Computed values

1. Sn(PO4)F in Pnma: r2SCAN field gradient Vzz (Sn) 18.2 ×10²¹ V/m², field gradient's asymmetry (Sn) 0.19, field gradient Vzz (P) 0.82 ×10²¹ V/m², field gradient's asymmetry (P) 1, field gradient Vzz (F) 14.0 ×10²¹ V/m², field gradient's asymmetry (F) 0.25
2. LaScSn in I4/mmm: r2SCAN field gradient Vzz (La) -0.44 ×10²¹ V/m², field gradient's asymmetry (La) 0.00, quadrupole coupling size (La) 2.22 MHz, highest NQR line (La) 0.475 MHz, field gradient Vzz (Sc) 0.73 ×10²¹ V/m², field gradient's asymmetry (Sc) 0.62
3. Co₃FeLa₂ in Cm, monoclinic: r2SCAN field gradient Vzz (Fe) -4.15 ×10²¹ V/m², field gradient's asymmetry (Fe) 0.05
4. Zn₈CuZr₃ in R3m, rhombohedral: r2SCAN field gradient Vzz (Cu) -0.11 ×10²¹ V/m², field gradient's asymmetry (Cu) 0.00, quadrupole coupling size (Cu) 0.611 MHz, highest NQR line (Cu) 0.305 MHz
5. Mg₂NaRb₂H₇ in I4/mmm, tetragonal: r2SCAN field gradient Vzz (Rb) 1.66 ×10²¹ V/m², field gradient's asymmetry (Rb) 0.00, quadrupole coupling size (Rb) 5.35 MHz, highest NQR line (Rb) 2.67 MHz, field gradient Vzz (Na) 0.00 ×10²¹ V/m², field gradient Vzz (Mg) -0.89 ×10²¹ V/m²
6. Hf2ZrAg in P4/mmm: r2SCAN field gradient Vzz (Hf) 6.28 ×10²¹ V/m², field gradient's asymmetry (Hf) 0.00, quadrupole coupling size (Hf) 511 MHz, highest NQR line (Hf) 110 MHz, field gradient Vzz (Zr) -1.75 ×10²¹ V/m², field gradient's asymmetry (Zr) 0.00
7. W8Mn in I4/mmm: r2SCAN field gradient Vzz (Mn) -0.92 ×10²¹ V/m², field gradient's asymmetry (Mn) 0.00, quadrupole coupling size (Mn) 7.34 MHz, highest NQR line (Mn) 2.20 MHz
8. beta-trilithium nitride in P6₃/mmc, hexagonal: r2SCAN field gradient Vzz (N) 1.04 ×10²¹ V/m², field gradient's asymmetry (N) 0.00, quadrupole coupling size (N) 0.514 MHz, highest NQR line (N) 0.386 MHz
9. Bi₁₄O₂₄S in Cm, monoclinic: r2SCAN field gradient Vzz (S) -1.03 ×10²¹ V/m², field gradient's asymmetry (S) 0.83, quadrupole coupling size (S) 1.74 MHz, highest NQR line (S) 0.963 MHz
10. Sr2Rh4ZnGa3 in P-4m2: r2SCAN field gradient Vzz (Sr) -0.83 ×10²¹ V/m², field gradient's asymmetry (Sr) 0.07, quadrupole coupling size (Sr) 6.15 MHz, highest NQR line (Sr) 1.02 MHz, field gradient Vzz (Zn) 1.17 ×10²¹ V/m², field gradient's asymmetry (Zn) 0.00
11. Pt₈Pd₃Rh in P1, triclinic: r2SCAN field gradient Vzz (Rh) 0.61 ×10²¹ V/m²
12. Ir₅Sc₃B₂ in P4/mbm, tetragonal: r2SCAN field gradient Vzz (B) 0.27 ×10²¹ V/m², quadrupole coupling size (B) 0.266 MHz
13. Ru₂La₂B₂C in C2/m, monoclinic: r2SCAN field gradient Vzz (C) -2.24 ×10²¹ V/m², field gradient's asymmetry (C) 0.35
14. YAgP2S6 in P-31c: r²SCAN+rVV10 field gradient Vzz (Ag) -2.31 ×10²¹ V/m², field gradient's asymmetry (Ag) 0.00, field gradient Vzz (Y) -2.68 ×10²¹ V/m², field gradient's asymmetry (Y) 0.00, field gradient Vzz (P) -0.64 ×10²¹ V/m², field gradient's asymmetry (P) 0.00
15. BiAu₅Ag in P4/mmm, tetragonal: r2SCAN field gradient Vzz (Bi) 6.19 ×10²¹ V/m², field gradient's asymmetry (Bi) 0.00, quadrupole coupling size (Bi) 63.2 MHz, highest NQR line (Bi) 10.5 MHz
16. La2Rh3As in R-3m: r2SCAN field gradient Vzz (As) 4.88 ×10²¹ V/m², field gradient's asymmetry (As) 0.00, quadrupole coupling size (As) 36.7 MHz, highest NQR line (As) 18.3 MHz